First-principles data

| Formula | Space group | Functional | Result |
|---|---|---|---|
| FeTe$_{5}$ | C2/m, #12 | DFT-PBEsol | cell volume V 665.0 Å³; number of formula units Z 4 |
| GaAl$_{2}$MoSc$_{2}$ | C2/m, #12 | r2SCAN+SOC | unit cell volume (Z = 2) 213.7 Å³; volume per atom 17.81 Å³ |
| HfAlTe | P4/nmm, #129 | r2SCAN+rVV10 | volume of the conventional unit cell 129.9 Å³; number of formula units Z 2 |
| Co$_{21}$Ti$_{2}$B$_{6}$ | Fm-3m, #225 | DFT-PBE | unit cell volume 1140 Å³; number of atoms in the cell 116 |
| Zn$_{5}$Hg$_{2}$S$_{5}$Se$_{2}$ | R3m, #160 | MACE-MPA-0 (machine-learned potential) | unit cell volume (hexagonal axes) 968.1 Å³; number of atoms in the cell 42; volume per atom 23.05 Å³ |
| In$_{2}$SrAs$_{2}$ | P6$_{3}$/mmc, #194 | rev-vdW-DF2 | volume of the unit cell 285.7 Å³; number of formula units Z 2; volume per atom 28.57 Å³ |
| MgNaAsO$_{4}$ | I-4, #82 | WC | unit cell volume 215.5 Å³; number of formula units Z 2; volume per atom 15.40 Å³ |
| Pd$_{7}$Te | Fm-3m, #225 | DFT (r2SCAN) | unit cell volume (32 atoms) 501.4 Å³ |
| MnSr$_{2}$O$_{3}$ | Pca2$_{1}$, #29 | DFT (r2SCAN) | volume of the conventional unit cell 378.0 Å³; number of atoms in the cell 24; volume per atom 15.75 Å³ |
| ZrKRb$_{2}$OF$_{5}$ | I4mm, #107 | r2SCAN+D3(BJ)-ATM | unit cell volume (20 atoms) 378.6 Å³ |
| DyNaO$_{2}$ | I4$_{1}$/amd, #141 | r2SCANh | unit cell volume (16 atoms) 214.7 Å³ |
| ZnTa$_{2}$C | R-3m, #166 | HSEsol+SOC | cell volume (hexagonal axes) 167.7 Å³; number of atoms in the cell 12 |
| NaY(CN2)2 | R-3m | DFT (r2SCAN) | volume of the conventional unit cell (hexagonal axes, Z = 3) 343.0 Å³; volume per atom 14.29 Å³ |
| HfMgAs$_{2}$ | I-42d, #122 | DFT-PBE | unit cell volume (16 atoms) 447.3 Å³; volume per atom 27.95 Å³ |
| Hg$_{3}$BeTe$_{2}$S$_{2}$ | Cmm2, #35 | optB88-vdW | unit-cell volume (16 atoms) 444.7 Å³ |
| AlInZn$_{3}$S$_{6}$ | R3m, #160 | r2SCAN+D3(BJ)-ATM | cell volume V (hexagonal axes, 33 atoms) 664.2 Å³; volume per atom 20.13 Å³ |
| SnO$_{2}$ | P4$_{2}$/nmc, #137 | PET-OMAD-S (machine-learned potential) | volume of the conventional unit cell 68.58 Å³; number of atoms in the cell 6 |
| SnBi$_{3}$Cs$_{3}$S$_{8}$ | R-3m, #166 | r2SCAN+rVV10 | unit cell volume (hexagonal axes) 1399 Å³; number of atoms in the cell 45; volume per atom 31.08 Å³ |
| 9R-RuBaO$_{3}$ | R-3m, #166 | hybrid DFT (HSE06) | unit-cell volume (hexagonal axes, 45 atoms) 609.2 Å³ |
| Ra$_{2}$NaO$_{6}$I | Fm-3m, #225 | DFT-PBEsol | volume of the conventional unit cell (40 atoms) 603.7 Å³; volume per atom 15.09 Å³ |
| C$_{2}$Ge$_{5}$Si$_{5}$ | P3m1, #156 | DFT-PBEsol | unit cell volume 214.0 Å³; number of formula units Z 1; volume per atom 17.83 Å³ |
| LuScS2 | P4/mmm | MACE-MPA-0 (machine-learned potential) | conventional cell volume (Z = 1) 75.07 Å³ |
| TaNb3CN3 | R3m | MACE-MPA-0 (machine-learned potential) | unit-cell volume (hexagonal axes) 267.0 Å³; number of formula units Z 3; volume per atom 11.13 Å³ |
| Ga$_{4}$PN$_{3}$ | P-43m, #215 | GFN1-xTB (tight binding) | cell volume V 121.8 Å³; number of atoms in the cell 8; volume per atom 15.23 Å³ |
| Cu3Au-type Ir$_{3}$Nb | - | PET-OMAD-S (machine-learned potential) | conventional cell volume 58.57 Å³; number of formula units Z 1 |
| BaCu2GeS4 | P3121 | HSEsol | unit cell volume (24 atoms) 506.4 Å³; volume per atom 21.10 Å³ |
| Cu$_{4}$CdCaO$_{6}$ | Pmm2, #25 | DFT (r2SCAN) | unit-cell volume 143.8 Å³; number of atoms in the cell 12; volume per atom 11.98 Å³ |
| MgCu$_{2}$P$_{2}$S$_{6}$ | R3, #146 | HSE06+D3 | unit-cell volume (hexagonal axes, 33 atoms) 614.1 Å³ |
| BaHo2PdO5 | P4/mbm | r2SCANh | conventional cell volume 243.9 Å³; number of formula units Z 2; volume per atom 13.55 Å³ |
| Mn4Ir5Pd3 | P4mm | DFT (r2SCAN) | unit cell volume 171.1 Å³; number of formula units Z 1 |
| Mn$_{3}$Nb$_{2}$Ti | P4/mmm, #123 | DFT (r2SCAN) | unit cell volume (6 atoms) 83.10 Å³ |
| SiSn | P6$_{3}$mc, #186 | optB88-vdW | cell volume V 114.1 Å³; number of formula units Z 2 |